Calculated properties

formula & symmetry & method & remark & result \\
\hline
Ni3Ga2Al & P4/mmm & HSE06 hybrid DFT & - & unit cell volume (6 atoms) 71.49 Å³ \\
ordered InP$_{0.8}$Sb$_{0.2}$ & I$\bar{4}$m2 & DFT (PBEsol) & - & unit cell volume (20 atoms) 540.0 Å³; volume per atom 27.00 Å³ \\
Sr$_6$CdZr(BO$_3$)$_6$ & R$\bar{3}$ & HSE06 hybrid DFT & - & cell volume V (hexagonal axes) 1229 Å³; number of atoms in the cell 96 \\
CrMnB$_3$ & Cmcm & r2SCAN meta-GGA & - & volume of the unit cell (20 atoms) 160.2 Å³ \\
BiAlO3 & R3m & DFT (PBE) & - & unit cell volume (hexagonal axes) 173.1 Å³; number of atoms in the cell 15 \\
Ho$_2$Rh$_3$Ge$_5$ & Ibam & r2SCAN meta-GGA & - & cell volume V 702.0 Å³; number of formula units Z 4; volume per atom 17.55 Å³ \\
CoPt$_6$In & P4/mmm & r2SCAN meta-GGA & not the ground state & unit-cell volume 123.2 Å³; number of formula units Z 1; volume per atom 15.40 Å³ \\
Cs$_3$NaAg$_2$P$_2$ & Pm & r2SCAN+rVV10 & - & unit cell volume (8 atoms) 256.7 Å³ \\
Fr2ScAgCl6 & Fm-3m & DFT (PBEsol) & - & unit cell volume 1116 Å³; number of atoms in the cell 40 \\
CdGa$_4$P$_4$Se & R3m & DFT (PBEsol) & - & cell volume V (hexagonal axes, 30 atoms) 642.7 Å³; volume per atom 21.42 Å³ \\
KThSe$_4$ & Cmmm & r2SCAN+rVV10 & - & unit-cell volume 358.6 Å³; number of formula units Z 2 \\
ScIn$_2$AlN$_4$ & R$\bar{3}$m & OFR2 & - & conventional cell volume (hexagonal axes, 24 atoms) 269.6 Å³ \\